{"formula": "(AlxAs1−x)2O3 (x = 0.9375)", "sg": "R-3c, No. 167", "case": "chemically disordered alloy", "xc": "HSE06", "remark": "The semilocal gap was 0.10 eV narrower at other k-points than at the end members' valleys, so the gap is too wide by about that", "computed E_gap with SO coupling [eV]": 5.03}
{"formula": "Sr2LaSb2", "sg": "P-3m1", "xc": "r²SCAN+rVV10", "computed E_gap with SO coupling [eV]": 0.00}
{"formula": "Y4RuIr2 intermetallic", "sg": "R-3m, No. 166", "xc": "r²SCAN", "computed E_gap with SO coupling [eV]": 0.00}
{"formula": "ordered Mg1.5Zn7.5GeF20", "sg": "P1, No. 1", "xc": "HSE06", "computed E_gap with SO coupling [eV]": 4.44, "energy relative to competing phases [meV per atom]": 35}
{"formula": "silver tin selenide Ag4Sn3Se8", "sg": "R-3m, No. 166", "xc": "HSE06", "computed E_gap with SO coupling [eV]": 0.00}
{"formula": "lithium platinum cadmium phosphide LiPt4CdP", "sg": "P4/mmm, No. 123", "xc": "HSE06", "computed E_gap with SO coupling [eV]": 0.00}
{"formula": "NiAgSn2 intermetallic", "sg": "P-3m1, No. 164", "xc": "r²SCAN", "computed E_gap with SO coupling [eV]": 0.00}
{"formula": "manganese platinum germanide MnPt5Ge", "sg": "P4/mmm, No. 123", "xc": "r²SCAN", "computed E_gap with SO coupling [eV]": 0.00}
{"formula": "ZnTe1−xSex (x = 0.111)", "sg": "F-43m, No. 216", "case": "chemically disordered alloy", "xc": "HSE06", "computed E_gap with SO coupling [eV]": 1.97, "computed band gap bowing parameter [eV]": 1.21}
{"formula": "LiBa2Sr4CuZnSc4O10Te4", "sg": "C222, No. 21", "xc": "HSE06", "computed E_gap with SO coupling [eV]": 2.68}
{"formula": "Mg2HfFeRh4", "sg": "P4/mmm", "xc": "r²SCAN", "computed E_gap with SO coupling [eV]": 0.00}
{"formula": "Ag4Au2Sn3", "sg": "C2/m", "xc": "r²SCAN", "computed E_gap with SO coupling [eV]": 0.00}